{"compound": "LiC5", "space_group": "Cmmm", "method": "GGA-PBEsol", "ω_log [meV]": 84.9, "intrinsic London penetration depth [nm]": 38, "ξ_0 (clean limit) [nm]": 2467, "product λ⟨ω²⟩ of EPC constant and mean square phonon frequency [meV²]": 5824}
{"compound": "ScHfC2", "space_group": "R-3m, no. 166", "method": "r²SCAN", "ω_log [meV]": 43.5, "London magnetic penetration depth of the defect-free crystal from r2SCAN [nm]": 38, "r2SCAN superconducting coherence length in the clean limit [nm]": 756, "superconducting gap variation over the Fermi surface (r2SCAN) [%]": 86, "λ⟨ω²⟩ (r2SCAN) [meV²]": 1044}